Simulation summary

compound; symmetry; system; functional; remark; result
BaGd2CrO5; Immm; -; r2SCAN+U; -; "site-projected magnetic moment of Ba 0.07 μB; site-projected magnetic moment of Gd 6.91 μB; site-projected magnetic moment of Cr -2.26 μB"
Ra4Mo3O10; Immm; -; r2SCAN+U; -; formation energy from the elements -2.55 eV atom⁻¹
Li2S; P42/mnm; -; TDDFT on the F centre (PBE0, in an embedded cluster); -; "band-averaged optical absorption energy of the F centre calculated with TD-DFT 2.80 eV; TDDFT transition energy of the lowest F-center sub-band 2.57 eV; F-center band splitting (TDDFT) 0.65 eV"
HoPdIn; P-62m; -; r2SCAN meta-GGA; -; "In 5p orbital occupancy per atom 2.3; occupied In 5p band centre relative to EF -2.40 eV"
Rb2CuCl2F4; I4/mmm; -; r2SCAN meta-GGA; -; "Rb 4p orbital occupancy per atom 6.0; VBM-referenced center of mass of the occupied Rb 4p partial DOS -8.77 eV; Cu 3d orbital occupancy per atom 9.0; VBM-referenced center of mass of the occupied Cu 3d partial DOS -2.45 eV; Cl 3p orbital occupancy per atom 5.0; VBM-referenced center of mass of the occupied Cl 3p partial DOS -3.10 eV"
SnGeS3; P21/c; sheet, 2 layers; MS-B86bl; -; surface electron affinity χ 3.58 eV
IrRhPt4Al8; P2/m; -; HSE03; -; theoretical band gap 0.00 eV
FrRaNbS4; P21/m; -; r2SCAN+rVV10; -; "theoretical minimum direct band gap 2.69 eV; bandgap calculated with spin–orbit coupling (SOC) 2.59 eV; theoretical minimum direct band gap with spin-orbit coupling 2.68 eV"
Pd12Au3Sn; P4/mmm; -; r2SCAN meta-GGA; -; "ε″ (interband, 3 eV) 10; ε″ (interband, 5 eV) 5.1"
BiNi2ScO6; R3; -; HSE06 hybrid DFT; -; "theoretical minimum direct band gap 2.52 eV; bandgap calculated with spin–orbit coupling (SOC) 2.42 eV"
Y4AlSb; F-43m; -; r2SCAN meta-GGA; -; total spin mag. moment incl. SO coupling 0.78 μB per formula unit
CuAlOTe; P4/nmm; -; HSE06 hybrid DFT; -; atomic volume 15.3 Å³ per atom
Rb2TeSeS4; P1; +1.2% uniaxial strain along [001]; r2SCAN meta-GGA; -; theoretical band gap 1.42 eV
ZrW2; Fd-3m; -; PBEsol with spin–orbit coupling; -; phonon energy at which the cumulative resistivity at 77 K reaches 50% of its total 17 meV
Ti2VO6; P42/mnm; -; r2SCAN0; doubtful; theoretical largest energy gap near the Fermi level 3.482 eV
In0.378Ga0.622As; F-43m; random alloy; HSE06 hybrid DFT; -; theoretical band gap 0.93 eV
YSc4Ir5; P4/mmm; (101) surface, 9.5 Å film; r2SCAN+rVV10; -; vacuum work function 3.48 eV
SrAcTcN4; P21/m; -; r2SCAN meta-GGA; -; "nearest-neighbour Tc–N distance 1.80 Å; nearest-neighbour Ac–N distance 2.60 Å; nearest-neighbour Sr–N distance 2.65 Å"
NbMoNiAl; F-43m; -; r2SCAN meta-GGA; -; formation energy from the elements -0.14 eV atom⁻¹
MoWIrCo; P4/mmm; 1 + 1 superlattice; TASK; -; density of electronic states g(E) within roughly 0.4 eV on either side of the Fermi level 0.564 states/eV per atom
Zr3CN2; P-6m2; O at the N position (site 1 of 2), 1 in 12; DFT (PBEsol); -; energy of substitution -1.88 eV
SrLaAgS3; Pnma; -; r2SCAN with spin–orbit coupling; -; "magnitude of the valence-band spin splitting 0.00 meV; spin-splitting parameter α of the valence band 0.00 eV Å; conduction-band spin splitting 0.00 meV; k-linear conduction-band spin-splitting coefficient 0.00 eV Å"
V5Ge3C; P63/mcm; -; r2SCAN meta-GGA; -; "V 3d orbital occupancy per atom 4.0; occupied V 3d band centre relative to EF -2.29 eV; Ge 4s orbital occupancy per atom 1.4; occupied Ge 4s band centre relative to EF -9.72 eV; Ge 4p orbital occupancy per atom 3.1; occupied Ge 4p band centre relative to EF -3.92 eV"
Ba2GaHP4O14; P-1; -; r2SCAN meta-GGA; -; "elastic stiffness C11 131 GPa; elastic stiffness C12 54.2 GPa; elastic stiffness C13 40.4 GPa; elastic stiffness C22 95.9 GPa; elastic stiffness C23 47.1 GPa; elastic stiffness C33 119 GPa"
Nb3CrC4; Pm-3m; -; DFT (PBEsol); -; lowest ω_opt(Γ) (< 0 if imaginary) 179.0 1/cm
MgLaPd; P-62m; -; WC; -; density of electronic states g(E) within roughly 0.2 eV on either side of the Fermi level 0.712 states/eV per atom
Rb2Bi2PaS6; C2/m; -; r2SCAN+rVV10; -; "distance to the convex hull 28 meV per atom; cohesive energy (E_coh) 4.12 eV atom⁻¹; calculated density 4.99 g/cm³; energy of formation including the spin-orbit interaction -1.136 eV atom⁻¹"
Sc2Pt4AlGe; Amm2; (010) surface, 8.8 Å film; v2-sregTM; -; vacuum work function 4.11 eV
Y9Sn4Se10; Cm; -; r2SCAN meta-GGA; -; formation energy from the elements -1.72 eV atom⁻¹
Rb3Al2GaBi3H3; R3; +2% uniaxial strain along [1-100]; r2SCAN meta-GGA; -; atomic volume 28.3 Å³ per atom
SnSb2Se3S; Pnma; -; r2SCAN+rVV10; -; "calculated density 5.57 g/cm³; energy relative to competing phases 26 meV per atom; cohesive energy (E_coh) 3.22 eV atom⁻¹"
CsNiF3; R-3m; -; HSE06 hybrid DFT; -; theoretical minimum direct band gap 6.11 eV